First-principles data

crystal & space group & theory & result & measured \\
\hline
Ba3Am2O7 & I4/mmm & r2SCAN meta-GGA & energy above hull (E_hull) 14 meV atom⁻¹; cohesive energy of the solid 5.56 eV/atom; N(EF) 0.16 per eV per atom; Sommerfeld parameter γ from the bare DOS at EF 4.4 mJ/(mol K²); mass density 7.83 g/cm^3; spin-orbit-corrected formation energy per atom -3.081 eV/atom & - \\
La2Zn2Ga & C2/m & r2SCAN meta-GGA & energy above hull (E_hull) 57 meV atom⁻¹; cohesive energy of the solid 3.19 eV/atom; N(EF) 0.70 per eV per atom; Sommerfeld parameter γ from the bare DOS at EF 8.30 mJ/(mol K²); mass density 6.63 g/cm^3 & - \\
Nb3Au & P4/mmm & r2SCAN meta-GGA & energy above hull (E_hull) 45 meV atom⁻¹; cohesive energy of the solid 5.77 eV/atom; N(EF) 0.83 per eV per atom; Sommerfeld parameter γ from the bare DOS at EF 7.84 mJ/(mol K²); mass density 11.08 g/cm^3; spin-orbit-corrected formation energy per atom -0.112 eV/atom & Nb3Au (A15, Pm-3n): Sommerfeld coefficient 22.84 mJ/(mol K²) \\
EuBi2 & Cmcm & r2SCAN+rVV10 & energy above hull (E_hull) 0.0 meV atom⁻¹; cohesive energy of the solid 3.26 eV/atom; N(EF) 0.48 per eV per atom; Sommerfeld parameter γ from the bare DOS at EF 3.39 mJ/(mol K²); mass density 10.12 g/cm^3; spin-orbit-corrected formation energy per atom -0.766 eV/atom & - \\